r2SCAN+rVV10 gives Tl2AgFeBr6 (I4/m) a unit-cell volume of 572.6 Å³ and a number of formula units Z of 2.
r2SCAN meta-GGA gives ZnAu2O4 (C2/c, No. 15) a unit-cell volume of 335.2 Å³, a number of formula units Z of 4 and a volume per atom of 11.97 Å³.
r2SCAN meta-GGA predicts that Ta2Ni3 (P4/nmm) has a unit-cell volume (10 atoms) of 134.4 Å³.
rev-vdW-DF2 gives BiCoS3 (P4mm) a unit-cell volume (Z = 1) of 99.00 Å³ and a volume per atom of 19.80 Å³.
r2SCAN meta-GGA predicts that Bi2O3 (I-43d) has a unit-cell volume (40 atoms) of 876.0 Å³.
r2SCAN+rVV10 predicts that In4SnSe2S6 (R3m, No. 160) has a unit-cell volume (hexagonal axes, 39 atoms) of 946.5 Å³.
r2SCAN meta-GGA gives Ag2CdGeS4 (Pna21, No. 33) a unit-cell volume (Z = 4) of 737.9 Å³.
r2SCAN+SOC predicts that LuNb2Al4 (I4/mmm, No. 139) has a unit-cell volume (14 atoms) of 253.8 Å³.
r2SCAN meta-GGA gives TiNiGe (P63mc) a unit-cell volume of 174.1 Å³ and a number of atoms in the cell of 12.
r2SCAN+rVV10 gives Ag3NbSe4 (I-43m, No. 217) a unit-cell volume (16 atoms) of 342.9 Å³ and a volume per atom of 21.43 Å³.
DFT (PBEsol) gives HfZr2N3 (Immm, No. 71) a unit-cell volume (Z = 2) of 139.8 Å³.
r2SCAN meta-GGA predicts that half-Heusler LaPdBi has a unit-cell volume of 331.9 Å³, a number of atoms in the cell of 12 and a volume per atom of 27.66 Å³.
MACE-MPA-0 (machine-learned potential) gives Hf4Co (Ibam, No. 72) a unit-cell volume of 396.3 Å³ and a number of atoms in the cell of 20.
DFT (PBEsol) gives BeZnPbSiAs4 (I-4, No. 82) a unit-cell volume of 355.9 Å³ and a number of atoms in the cell of 16.
r2SCAN meta-GGA predicts that cubic CdF2 has a unit-cell volume (12 atoms) of 156.2 Å³ and a volume per atom of 13.01 Å³.
r2SCAN+rVV10 predicts that Rb2TiSe2S (P-1, No. 2) has a unit-cell volume (12 atoms) of 399.6 Å³ and a volume per atom of 33.30 Å³.
PET-MAD-S 1.6 (machine-learned potential) predicts that SnSi2 (Imm2, No. 44) has a unit-cell volume (Z = 4) of 296.1 Å³.
SevenNet-l3i5 (machine-learned potential) gives Eu4NiPtCu2Al8 (Cm) a unit-cell volume (Z = 2) of 649.5 Å³.
DFT (PBEsol) gives ScGaO3 (R-3c, No. 167) a unit-cell volume (hexagonal axes, 30 atoms) of 309.0 Å³.
MACE-MPA-0 (machine-learned potential) gives TiSiO4 (Cmmm, No. 65) a unit-cell volume (Z = 2) of 111.1 Å³.
r2SCAN+rVV10 gives FrLiMnS2 (I-4m2, No. 119) a unit-cell volume of 241.4 Å³ and a number of atoms in the cell of 10.
LAK predicts that rock-salt GeS (Fm-3m) has a unit-cell volume of 169.0 Å³ and a number of atoms in the cell of 8.
r2SCAN meta-GGA predicts that CaSi2 (I4/mmm, No. 139) has a unit-cell volume of 144.1 Å³ and a number of formula units Z of 2.
r2SCAN+rVV10 predicts that β-Li3N (P63/mmc) has a unit-cell volume of 66.96 Å³ and a number of atoms in the cell of 8.
DFT (PBEsol) gives YPtSi (Pnma, No. 62) a unit-cell volume of 218.2 Å³ and a number of atoms in the cell of 12.
r2SCAN meta-GGA predicts that SrLaCo2N2 (P-4m2) (remark: doubtful: a missing or small moment may come from starting with too little spin, or none) has a unit-cell volume of 97.89 Å³ and a number of atoms in the cell of 6.
r2SCAN meta-GGA gives Au2HfAl (Fm-3m, No. 225) a unit-cell volume of 284.0 Å³ and a number of formula units Z of 4.
r2SCAN meta-GGA gives VCrGaC (P63mc) a unit-cell volume (8 atoms) of 93.60 Å³.
r2SCAN meta-GGA predicts that Zr3Hf2TiGe2P (Amm2, No. 38) has a unit-cell volume (Z = 2) of 335.0 Å³.
optB86b-vdW predicts that ScTeSe4 (C2/m, No. 12) has a unit-cell volume of 309.2 Å³ and a number of formula units Z of 2.
r2SCAN meta-GGA predicts that HfTaAl6 (P4/mmm, No. 123) has a unit-cell volume of 130.5 Å³ and a number of formula units Z of 1.
revTPSS predicts that V2O (P-3m1, No. 164) has a unit-cell volume of 31.19 Å³ and a number of atoms in the cell of 3.